According to DFT-r2SCAN, AgCuCdSiSe$_{4}$ [I$\bar{4}$] (+1.2% [110] uniaxial strain) has a total energy per atom referenced to zero strain of 0.628 meV atom⁻¹ and a σ$_{uniaxial}$ (tensile > 0) of 0.695 GPa.

According to r²SCAN+rVV10 shifted to the HSE06 gap, SbBO$_{3}$ [P$\bar{1}$] has an optical absorption edge at 1 μm⁻¹ (direct transitions only) of 4.24 eV, a calculated excess of the optical onset over the energy gap of 0.28 eV, an optical absorption edge at 10 μm⁻¹ (direct transitions only) of 4.61 eV, a linear absorption coefficient (direct transitions, 589 nm) of 0.00 per μm and an ideal PCE at 0.5 μm absorber thickness (direct transitions only) of 0.0 %.